Calculations on AgPb3Se3Br (Pm-3m) (start: HSE06) with G0W0 from HSE06 with spin-orbit coupling yield a G₀W₀ margin of the topological class of 0.11 eV, a signed inversion gap at the G0W0 level (negative when bands are inverted) of -0.68 eV and a lasting inversion energy E_inv at the G_0W_0 level of 0.00 eV.
Calculations on a rock-salt TbTe (100)/tetragonal ZnSnAs2 (100) stack with r2SCAN+rVV10 yield a d_min (film–substrate) of 2.99 Å and an interface dipole (ID) of -0.731 eV.